Simulation summary

Task: estimate the r2SCAN+rVV10 result for Nb₄Se₉I₄ in P4/nmm.
Answer: mean atomic volume 31.1 Å^3/atom

Q: What does r²SCAN give for β-Ag₂CdI₄ in I4̄2m?
A: The mean atomic volume is 38.4 Å^3/atom.

Task: estimate the r²SCAN result for B₇P₂Bi₃Sb₂ in R3m.
Answer: mean atomic volume 17.3 Å^3/atom

Q: What does r²SCAN give for Fe₂RuBi₃O₉ in P3̄m1?
A: The mean atomic volume is 12.5 Å^3/atom.